First-principles data

When Te3SeO8 [Ama2, no. 40] is calculated with r²SCAN+D3(BJ) (remark: doubtful: the cell and its end members may not have kept one structure), the energy of mixing from SeO2 and TeO2 in the P42/mbc structure is -0.492 meV/atom.